Simulation summary

1. delta-TiH2 (space group Fm-3m): r²SCAN unit cell volume 85.71 Å³, number of atoms in the cell 12